Calculations on sphalerite ZnSe with DFT-r2SCAN yield a cell volume V (Z = 4) of 181.3 Å³.
Calculations on Hf$_{4}$Zr$_{3}$IrSi$_{8}$ (space group Pm, no. 6) with DFT-PBEsol yield a cell volume V (Z = 1) of 263.5 Å³.
With PET-OMat-S (machine-learned potential), we obtain for PtNiB2 (space group Pmn21) a volume of the unit cell of 78.09 Å³ and a number of atoms in the cell of 8.
Calculations on Mg$_{6}$PtCd$_{2}$ (space group P$\bar{6}$2m, no. 189) with DFT-r2SCAN yield a unit cell volume of 183.1 Å³ and a number of formula units Z of 1.
Calculations on CeHfN2 (space group P4/mmm) with MACE-MPA-0 (machine-learned potential) yield a conventional cell volume of 55.46 Å³ and a number of formula units Z of 1.
Calculations on CoPtSi$_{2}$ (space group P2$_{1}$, no. 4) with DFT-PBE yield a cell volume V of 102.7 Å³ and a number of atoms in the cell of 8.
With DFT-r2SCAN, we obtain for NbCuGa (space group Cmcm, no. 63) a conventional cell volume (24 atoms) of 344.2 Å³.
Calculations on La$_{5}$YO$_{9}$ (space group Cm, no. 8) with MACE-MPA-0 (machine-learned potential) yield a unit-cell volume of 483.5 Å³ and a number of formula units Z of 2.
With DFT-r2SCAN, we obtain for Na2PbHg3Cl12 (space group C2/m) a unit cell volume of 1039 Å³ and a number of atoms in the cell of 36.
With MACE-MPA-0 (machine-learned potential), we obtain for vacancy-ordered double perovskite Cs$_{2}$TeI$_{6}$ a unit cell volume of 1785 Å³ and a number of formula units Z of 4.
With r²SCAN+rVV10, we obtain for Ba$_{2}$CeMg$_{2}$Bi$_{4}$ (space group C2/m, no. 12) a unit cell volume (Z = 2) of 623.3 Å³.
Calculations on RaLaSiO2N2H (space group Pnma) with r²SCAN+rVV10 yield a unit cell volume of 436.5 Å³, a number of formula units Z of 4 and a volume per atom of 13.64 Å³.
With PET-MAD-S 1.6+D3(BJ) (machine-learned potential), we obtain for CdZn2O3 (space group Imm2) a unit cell volume of 155.4 Å³ and a number of formula units Z of 2.
With DFT-PBEsol, we obtain for Mn2FeRh2CoAl2 (space group P-4m2) a conventional cell volume of 97.90 Å³ and a number of atoms in the cell of 8.
With DFT-r2SCAN, we obtain for Ti$_{6}$Ga$_{2}$N (space group P$\bar{3}$m1, no. 164) a cell volume (Z = 1) of 133.1 Å³ and a volume per atom of 14.79 Å³.
Calculations on ZrTiHfS6 (space group Cm, monoclinic) with r²SCAN+D3(BJ) yield a unit cell volume of 385.9 Å³, a number of atoms in the cell of 18 and a volume per atom of 21.44 Å³.